{"compound": "silver-selenium glass (17 at.% Ag and 83 at.% Se)", "method": "r2SCAN+rVV10", "remark": "a learned potential made the glass; this method failed its lab check; its conductivities tend to be low", "thermal conductivity (Allen-Feldman, 600 K) [W/m·K]": 0.170}
{"compound": "antifluorite Mg2Ge", "space_group": "Fm-3m", "method": "r2SCAN meta-GGA", "mass-specific isochoric heat capacity at 298 K [J/g·K]": 0.569}
{"compound": "Cs3AsS4", "space_group": "Pnma", "system": "N on S's site, site 4c at 0.21 0.25 0.75", "method": "HSE06 hybrid DFT", "trap level Et − Ev (2+/+) [eV]": 0.27, "trap depth Ec − Et (2+/+) [eV]": 3.21, "trap level Et − Ev (+/0) [eV]": 1.07, "trap depth Ec − Et (+/0) [eV]": 2.40, "trap level Et − Ev (0/−) [eV]": 2.22, "trap depth Ec − Et (0/−) [eV]": 1.25}
{"compound": "FeReP", "space_group": "Pnma", "method": "r2SCAN meta-GGA", "elastic stiffness C11 [GPa]": 496, "elastic stiffness C12 [GPa]": 191, "elastic stiffness C13 [GPa]": 250, "elastic stiffness C22 [GPa]": 520, "elastic stiffness C23 [GPa]": 165, "elastic stiffness C33 [GPa]": 597}
{"compound": "Nb2Li8O9", "space_group": "P-1", "method": "r2SCAN meta-GGA", "formation enthalpy [eV atom⁻¹]": -2.54}
{"compound": "TaPaNa2N4", "space_group": "P2/m", "method": "r2SCAN + spin-orbit coupling", "energy separation of the spin-split valence bands [meV]": 0.00, "coefficient α of the SOC-induced valence-band spin splitting [eV Å]": 0.00, "spin splitting of the conduction band [meV]": 0.00, "spin-splitting parameter α of the conduction band [eV Å]": 0.00}
{"compound": "Sc4IrCoPd2", "space_group": "R-3m", "method": "DFT (PBEsol)", "formation enthalpy [eV atom⁻¹]": -0.78}
{"compound": "SnCuAuTe3", "space_group": "P21/m", "method": "PET-OMAD-S (machine-learned potential)", "wavenumber of the lowest-lying optical phonon at the Brillouin zone centre (negative if imaginary) [cm⁻¹]": 23.42}